Formula	Space group	Case	Method	Remark	Result	observed
SnPu₃C	Pm3̄m	-	r2SCAN meta-GGA	-	avg. Bader vol. (Pu) 22.6 Å^3; avg. Bader vol. (Sn) 37.2 Å^3; avg. Bader vol. (C) 13.5 Å^3	-
LiSmSn	P63mc	119Sn Mössbauer spectrum	r2SCAN meta-GGA	-	mean isomer shift δ with respect to CaSnO₃ or SnO₂ 1.77 mm/s	-
IrAuF₆	P1̄	-	HSE06 hybrid DFT	-	calculated band-gap energy 1.62 eV	-
RhTa₂Hf₂	I4/mmm	-	r2SCAN meta-GGA	-	hyperbolic window width 0.00 eV; mean interband ε″ (800–2500 nm) 49	-
CaC₂O₄	C2/m	-	r2SCAN meta-GGA	-	n-type DOS effective mass 7.3 m₀; conduction-band effective DOS at room temperature 4.9e+20 cm⁻³; energy offset of the second conduction band from the first 0.59 eV; hole effective mass mh* 15 m₀; DOS effective mass m*_DOS (holes) 12 m₀; 300 K effective density of valence-band states NV 1.1e+21 cm⁻³	-
an amorphous solid of 70.0% TeO2, 30.0% B2O3 by moles	-	-	r2SCAN+rVV10	a learned potential made the glass; this method failed its lab check; its conductivities tend to be low	AF thermal conductivity at 100 K 0.287 W/mK; AF thermal conductivity at 150 K 0.362 W/mK; AF thermal conductivity at 200 K 0.414 W/mK; AF thermal conductivity at 250 K 0.452 W/mK; AF thermal conductivity at 400 K 0.521 W/mK; AF thermal conductivity at 500 K 0.547 W/mK	-
tetragonal PbTeO₃	-	O interstitial, at the chemical potential limit most favorable to the defect	r2SCAN with HSE06 band edges	further charges may be stable	formation energy (EF = Eg/2) 0.95 eV	-
ZnAgMg₂Ba	I4mm	-	r2SCAN meta-GGA	-	enthalpy of formation -0.18 eV atom⁻¹	-
simmonsite (AlLiNa₂F₆)	-	-	r2SCAN meta-GGA	-	effective mass of holes at 7° to the c-axis 13 m₀; effective mass of holes in the b direction 13 m₀; hole effective mass at 7° from the a* axis 22 m₀	-
Cu₂CaO₃	Pmmn	-	DFT-LDA	-	density of states N(E) averaged over approximately EF ± 0.4 eV 0.272 states/eV per atom	-
MnNiAs	F-43m	(100) surface	r2SCAN meta-GGA	-	workfunction 4.10 eV	-
In₄Pd₂Dy₅	Pbam	-	r2SCAN meta-GGA	-	modulus of elasticity in shear 38.0 GPa; elastic modulus 97.3 GPa; Poisson's ratio σ 0.28; ρ 9.31 g/cc; incompressibility K 73.6 GPa; universal elastic anisotropy (AU) 0.38	-
SnSrLi₂S₄	I4̄2m	-	r2SCAN meta-GGA	-	CBM effective mass 0.80 m₀	-
AuO2F6	P-1	at 1 GPa	rVV10	-	softest optical mode frequency at q = 0 (negative if unstable) 98.73 cm^-1	-
a-Ta₀.₅₃Ti₀.₂₈Nb₀.₁₁Si₀.₀₈Ox	-	-	r2SCAN+rVV10	a learned potential made the glass	harmonic heat capacity at 500 K 0.452 J g⁻¹ K⁻¹; harmonic heat capacity at 600 K 0.470 J g⁻¹ K⁻¹	-
Rb3Ce2NpS6	C2/m	-	HSE06 hybrid DFT	-	calculated band-gap energy 2.07 eV	-
RhIn₇Cu₁₆O₃₂	C2	-	r2SCAN+U	-	average volume per atom 10.3 Å3/atom	-
Ir₃Si₂	P3̄m1	-	r2SCAN+rVV10	-	calculated band-gap energy 0.00 eV	-
C₁₄H₁₇NO₂S₃	P1̄	-	r2SCAN+rVV10	-	hole effective mass at 3° from the b axis 7.9 m₀; hole effective mass at 4° from the normal to the ab plane 15 m₀	-
AgAuS	P21/m	-	r2SCAN+rVV10	-	minimum Au–S interatomic distance 2.35 angstrom; minimum Ag–S interatomic distance 2.51 angstrom	-
SrZnF6	P-1	-	r2SCAN meta-GGA	-	24 component of the elastic stiffness tensor in Voigt notation -0.8 GPa; 25 component of the elastic stiffness tensor in Voigt notation 7.7 GPa; 26 component of the elastic stiffness tensor in Voigt notation -1.1 GPa; 34 component of the elastic stiffness tensor in Voigt notation -8.7 GPa; 35 component of the elastic stiffness tensor in Voigt notation 10.1 GPa; 36 component of the elastic stiffness tensor in Voigt notation -4.3 GPa	-
RbHg2	Imma	-	r2SCAN meta-GGA	-	modulus of elasticity in shear 5.7 GPa; elastic modulus 15.0 GPa; Poisson's ratio σ 0.33; ρ 7.75 g/cc; incompressibility K 14.2 GPa; universal elastic anisotropy (AU) 1.1	density = 8.06 g/cm³ (KHg2 type)
Ag₈Ge	I4/mmm	-	r2SCAN meta-GGA	-	absorption cross section per particle volume (C_abs/V) for a small sphere immersed in water, 400 to 700 nm 23 μm²/μm³; absorption cross section per particle volume (C_abs/V) for a small sphere immersed in water, 700 to 1350 nm 1.9 μm²/μm³	-
C₉H₁₀O₄	P2₁	-	r2SCAN+rVV10	-	effective mass of holes in the b direction 37 m₀; effective mass of holes at 4° to the c-axis 46 m₀	-
Fe₂Hf₂Si₂C	C2/m	-	r2SCAN meta-GGA	-	PDOS(EF) of hafnium 5d orbitals per eV per atom of Hf 0.43; PDOS(EF) of iron 3d orbitals per eV per atom of Fe 0.60; PDOS(EF) of silicon 3p orbitals per eV per atom of Si 0.090; PDOS(EF) of carbon 2p orbitals per eV per atom of C 0.067	-
C₁₈H₁₂Cl₃OP	P1̄	-	r2SCAN+rVV10	-	E_above_hull 201 meV/atom; atomisation energy per atom 5.16 eV atom⁻¹; ρ 1.59 g/cc	-
KNbO3/Ba0.5Ca0.5HfO3 on KNbO3(001)	-	-	a dielectric-dependent hybrid with spin–orbit coupling	this method failed a lab check: barrier for electrons	conduction band lineup (second layer measured from the first layer) 2.704 eV	-
VP(101̄0) (P6₃/mmc) with a HfTe₃(001) (P2₁/m) overlayer	-	-	r2SCAN+rVV10	-	interfacial work of separation 0.57 J/m^2; shortest distance across the interface 2.57 angstrom; contact potential difference -0.15 eV	-
HgAg₂GeTe₂S₂	Fmm2	-	r2SCAN+rVV10	-	mean Bader effective charge QB of Ag 0.30 e; mean Bader effective charge QB of Hg 0.35 e; mean Bader effective charge QB of Ge 0.94 e; mean Bader effective charge QB of Te -0.21 e; mean Bader effective charge QB of S -0.74 e	-
TiSnSe4	P-1	In substituting for Sn, 1 in 4	r2SCAN+D3(BJ)	-	unit-cell parameter a 3.677 angstrom; b-axis length 6.575 angstrom; length of lattice vector c 12.47 angstrom; average of the 6 shortest interatomic distances from the doping site 2.719 angstrom; relative change in mean atomic volume -0.678 %	-
ordered Sc₀.₁₂₅Ga₀.₈₇₅N	Cm	(021) face, outermost layer Ga₄N₄, subsurface ScGa₃N₄, from the bulk band edges	HSE06 hybrid DFT	-	surface ionisation energy 6.66 eV	-
TiMn₃MgO₈	P1	-	r2SCAN+U	-	hole mass mh at 2 degrees from [011] 1.3 m₀; hole effective mass at 19° from the a* axis 18 m₀	-